Computed values

PET-MAD-S 1.6 (machine-learned potential) predicts that AlB2N2P [Imm2] has a conventional cell volume (12 atoms) of 153.8 Å³. HSE predicts that Sr4CuAuBi2 [P4/mmm] has a conventional cell volume (Z = 1) of 254.5 Å³ and a volume per atom of 31.82 Å³. GGA-PBEsol predicts that Pd8Cu [I4/mmm] has a unit cell volume (Z = 2) of 256.2 Å³ and a volume per atom of 14.23 Å³. r²SCAN+U+rVV10 predicts that Ti2SnO4 [Cmmm] has a cell volume of 1820 Å³ and a number of formula units Z of 20. r²SCAN predicts that ScAgTe2 [P-3m1] has a unit cell volume of 106.0 Å³, a number of atoms in the cell of 4 and a volume per atom of 26.49 Å³. r²SCAN gives V4CuTe8 [F-43m] a unit-cell volume (Z = 4) of 1326 Å³ and a volume per atom of 25.49 Å³. GGA-PBEsol gives InTaO4 [P-4m2] a unit cell volume (6 atoms) of 66.91 Å³ and a volume per atom of 11.15 Å³. HSE predicts that PbCd3Se4 [Cm] has a unit cell volume (16 atoms) of 478.2 Å³. r²SCAN+rVV10 predicts that V2MoS6 [R-3m] has a volume of the unit cell (hexagonal axes) of 483.0 Å³ and a number of atoms in the cell of 27. optB88-vdW gives Ca4As2Se [P-6m2] a volume of the unit cell (7 atoms) of 258.6 Å³. r²SCAN gives Ir3Al [I4/mcm] a unit cell volume of 225.4 Å³, a number of atoms in the cell of 16 and a volume per atom of 14.08 Å³. r²SCAN+D3(BJ) predicts that CsMgAgS2 [Cmme] has a conventional cell volume (Z = 4) of 535.4 Å³. GGA-PBEsol gives LaInOSe2 [P4/nmm] a unit-cell volume (Z = 2) of 223.6 Å³. PET-OMat-S (machine-learned potential) gives TaCoNiAl [F-43m] a volume of the conventional unit cell (16 atoms) of 211.8 Å³ and a volume per atom of 13.24 Å³. r²SCAN gives Sr(HCO2)(OH) [P-1] a conventional cell volume (14 atoms) of 189.6 Å³. optB88-vdW gives Mg14AgSb [P-6m2] a unit-cell volume of 354.4 Å³, a number of atoms in the cell of 16 and a volume per atom of 22.15 Å³. HSE predicts that Cs2NaZnF6 [Fm-3m] has a unit cell volume of 681.5 Å³ and a number of formula units Z of 4. rev-vdW-DF2 predicts that LaYRh6Al4 [P6/mmm] has a unit cell volume of 207.8 Å³ and a number of atoms in the cell of 12. GGA-PBEsol predicts that Ga3Al2N2As3 [R3m] has a unit-cell volume (hexagonal axes, Z = 3) of 529.2 Å³ and a volume per atom of 17.64 Å³. HSE gives BeZnSe2 [Pmc21] a unit cell volume (Z = 2) of 159.6 Å³ and a volume per atom of 19.94 Å³. HISS+SOC predicts that CsRbZn2Bi2 [P4mm] has a unit-cell volume of 211.2 Å³ and a number of formula units Z of 1. r²SCAN predicts that VMoC [P31m] has a unit-cell volume (9 atoms) of 104.5 Å³. GGA-PBEsol predicts that SrZn2As2 [P-3m1] has a unit cell volume of 109.3 Å³ and a number of formula units Z of 1. r²SCAN+rVV10 gives Na2Ba2O3 [R-3m] a unit-cell volume (hexagonal axes) of 375.3 Å³, a number of formula units Z of 3 and a volume per atom of 17.87 Å³.